1. HgCo(CO3)2 [No. 148]: r2SCAN+U d_NN(C–O) 1.29 Å, d_NN(Co–O) 2.10 Å, d_NN(Hg–O) 2.38 Å
2. La2FeGeO6 [No. 2]: r2SCAN+U d_NN(Ge–O) 1.89 Å, d_NN(Fe–O) 2.04 Å, d_NN(La–O) 2.40 Å
3. Nd2B8O15 [No. 13]: DFT-r2SCAN d_NN(B–O) 1.41 Å, d_NN(Nd–O) 2.31 Å
4. C12H11ClN4O2 [No. 2]: r2SCAN+rVV10 d_NN(C–H) 1.08 Å, d_NN(C–O) 1.21 Å, d_NN(C–N) 1.29 Å, shortest N–N bond length 1.36 Å, shortest C–C bond length 1.38 Å, d_NN(C–Cl) 1.74 Å
5. Cu2HfTe2S [No. 12]: DFT-r2SCAN d_NN(Cu–S) 2.30 Å, d_NN(Hf–S) 2.51 Å, d_NN(Cu–Te) 2.56 Å
6. Ag4In5 [No. 12]: DFT-r2SCAN d_NN(Ag–In) 2.83 Å, shortest Ag–Ag bond length 2.86 Å
7. AgSc(SO4)2 [No. 12]: DFT-r2SCAN d_NN(S–O) 1.45 Å, d_NN(Sc–O) 2.05 Å, d_NN(Ag–O) 2.33 Å
8. TaNbMoMn [No. 216]: DFT-r2SCAN d_NN(Nb–Mn) 2.73 Å, d_NN(Nb–Mo) 2.73 Å, d_NN(Ta–Mo) 2.73 Å
9. ScPtAuIn [No. 216]: DFT-r2SCAN d_NN(Pt–In) 2.88 Å, d_NN(Sc–Au) 2.88 Å, d_NN(Sc–Pt) 2.88 Å
10. Ni2TiTe3 [No. 11]: r2SCAN+rVV10 d_NN(Ni–Te) 2.51 Å, d_NN(Ni–Ti) 2.61 Å
11. Na3Dy2TmTe6 [No. 12]: r2SCAN+rVV10 d_NN(Tm–Te) 3.05 Å, d_NN(Dy–Te) 3.07 Å, d_NN(Na–Te) 3.20 Å
12. K2Mn2C12O12·2H2O [No. 14]: r2SCAN+rVV10 d_NN(H–O) 0.97 Å, d_NN(C–O) 1.24 Å, shortest C–C bond length 1.39 Å, d_NN(Mn–O) 2.06 Å, d_NN(K–O) 2.68 Å
13. Ba4Mo3O10 [No. 12]: r2SCAN+U d_NN(Mo–O) 2.00 Å, d_NN(Ba–O) 2.67 Å
14. MgPtCuZn [No. 216]: DFT-r2SCAN d_NN(Mg–Cu) 2.65 Å, d_NN(Mg–Pt) 2.65 Å, d_NN(Pt–Zn) 2.65 Å
15. Fr2SeCl6 [Fm-3m]: r2SCAN+rVV10 d_NN(Se–Cl) 2.43 Å, d_NN(Fr–Cl) 3.67 Å
16. K2Al2O3F2 [No. 12]: DFT-r2SCAN d_NN(Al–O) 1.73 Å, d_NN(Al–F) 1.74 Å, d_NN(K–F) 2.66 Å, d_NN(K–O) 2.66 Å
17. Ba13Sn8Si6As22 [No. 121]: r2SCAN+rVV10 d_NN(Si–As) 2.35 Å, d_NN(Sn–As) 2.72 Å, d_NN(Ba–As) 3.23 Å
18. MgTa3Ru4 [No. 139]: DFT-r2SCAN d_NN(Ta–Ru) 2.69 Å, d_NN(Mg–Ru) 2.71 Å
19. BaUTeO6 [No. 163]: DFT-r2SCAN d_NN(U–O) 2.10 Å, d_NN(Te–O) 2.16 Å, d_NN(Ba–O) 2.73 Å
20. Pb3US6 [No. 14]: r2SCAN+rVV10 d_NN(U–S) 2.55 Å, d_NN(Pb–S) 2.81 Å
21. Sr2Ir3PdAs4 [P-4m2]: DFT-r2SCAN d_NN(Ir–As) 2.47 Å, d_NN(Pd–As) 2.57 Å, d_NN(Sr–As) 3.25 Å
22. Cs3LaTb2Te6 [No. 12]: r2SCAN+rVV10 d_NN(Tb–Te) 3.12 Å, d_NN(La–Te) 3.22 Å, d_NN(Cs–Te) 3.74 Å
23. ScTaPt6 [No. 123]: DFT-r2SCAN shortest Pt–Pt bond length 2.77 Å, d_NN(Ta–Pt) 2.77 Å, d_NN(Sc–Pt) 2.81 Å
24. C14H10ClNO2 [No. 2]: r2SCAN+rVV10 d_NN(C–H) 1.08 Å, d_NN(C–O) 1.21 Å, shortest C–C bond length 1.37 Å, d_NN(C–N) 1.37 Å, d_NN(C–Cl) 1.73 Å
25. RhPtP [No. 54]: DFT-r2SCAN d_NN(Rh–P) 2.36 Å, d_NN(Pt–P) 2.42 Å
26. Fr2AgScCl6 [No. 225]: r2SCAN+rVV10 d_NN(Sc–Cl) 2.49 Å, d_NN(Ag–Cl) 2.73 Å, d_NN(Fr–Cl) 3.69 Å
27. Ag5Ga2Al4 [No. 12]: DFT-r2SCAN d_NN(Ag–Ga) 2.57 Å, shortest Al–Al bond length 2.67 Å, d_NN(Ag–Al) 2.70 Å, d_NN(Ga–Al) 2.73 Å
28. Y4RuPd2 [No. 166]: DFT-r2SCAN d_NN(Y–Ru) 2.94 Å, d_NN(Y–Pd) 2.96 Å
29. Sc2ZrIr [No. 63]: DFT-r2SCAN d_NN(Zr–Ir) 2.68 Å, d_NN(Sc–Ir) 2.71 Å
30. YFeAl3 [No. 62]: DFT-r2SCAN d_NN(Fe–Al) 2.41 Å, d_NN(Y–Fe) 3.00 Å
31. Mg5Rh2ZnIn2 [P4/mbm]: DFT-r2SCAN d_NN(Mg–Rh) 2.63 Å, d_NN(Rh–In) 2.82 Å, d_NN(Mg–Zn) 2.94 Å
32. Gd[B(OH)4](SO4)·2H2O [No. 11]: r2SCAN+rVV10 d_NN(H–O) 0.97 Å, d_NN(B–O) 1.46 Å, d_NN(S–O) 1.46 Å, d_NN(Gd–O) 2.36 Å